crystal & symmetry & method & remark & result \\
\hline
Li$_4$Ca$_3$Si$_2$N$_6$ & P-1, #2 & r²SCAN & - & total spin moment 0.00 μB/formula unit \\
spinel ZnCr$_2$Se$_4$ & - & GGA-PBEsol & - & magnetic moment 5.99 μB per formula unit \\
CuMn$_2$O$_6$ & P-31m, #162 & r²SCAN & - & magnetic moment 3.00 μB per formula unit \\
TbBS3 & Pna21 & r²SCAN & 4f moments left out & magnetic moment per formula unit 0.00 μB \\
GdPtSi & I4$_1$md, #109 & GGA-PBEsol & other calculations of this phase find no net moment & net moment 7.11 μB/formula unit \\
K$_2$Ca$_3$Bi$_3$ & P6$_3$/mcm, #193 & GGA-PBE & - & total spin moment per formula unit 0.00 μB \\
EuNb2V2 & P-3m1 & r²SCAN & the magnetic order is undecided & total magnetic moment per formula unit 0.00 μB \\
NiGeS & Pca2$_1$, #29 & r²SCAN+rVV10 & - & net magnetic moment 0.00 μB per formula unit \\
Mn$_4$SSe$_3$ & Cm, #8 & r²SCAN+rVV10 & not the ground state & magnetic moment 20.0 μB per formula unit \\
CoV$_2$O$_6$ & C2/m, #12 & LDA & other calculations of this phase find no net moment & total spin moment 3.00 μB per formula unit \\
MoPF & P-6m2, #187 & rev-vdW-DF2 & - & magnetic moment 0.36 μB per formula unit \\
NiSiO4 & C2/m & r²SCAN+U & - & net moment 0.00 μB/formula unit \\